InSe/Cu₂WS₄ bilayer
functional: HSE06 with r2SCAN's spin-orbit shift
calculated Eg(Cu₂WS₄): 2.48 eV
calculated Eg(InSe): 2.39 eV

MoₓW₁₋ₓS₂ (x = 0.25)/WS₂ bilayer
functional: HSE06 with r2SCAN's spin-orbit shift
calculated Eg(WS₂): 2.04 eV
calculated Eg(Mo₀.₂₅W₀.₇₅S₂): 2.05 eV

PtSeTe/PtTe₂ bilayer
functional: HSE06 with r2SCAN's spin-orbit shift
calculated Eg(PtTe₂): 0.646 eV
calculated Eg(PtSeTe): 1.13 eV

WSeTe/phosphorene bilayer
functional: HSE06 with r2SCAN's spin-orbit shift
calculated Eg(phosphorene): 1.554 eV
calculated Eg(WSeTe): 1.493 eV

PtSe₂/Cu₂WS₄ bilayer
functional: HSE06 with r2SCAN's spin-orbit shift
calculated Eg(Cu₂WS₄): 2.48 eV
calculated Eg(PtSe₂): 1.74 eV

WTeSe/ZrSe₂ bilayer
functional: HSE06 with r2SCAN's spin-orbit shift
calculated Eg(ZrSe₂): 1.075 eV
calculated Eg(WTeSe): 1.493 eV

GeH/MgPSe₃ bilayer
functional: HSE06 with r2SCAN's spin-orbit shift
calculated Eg(MgPSe₃): 3.039 eV
calculated Eg(GeH): 1.952 eV

HfSe₂/PtS₂ bilayer
functional: HSE06 with r2SCAN's spin-orbit shift
calculated Eg(PtS₂): 2.62 eV
calculated Eg(HfSe₂): 1.13 eV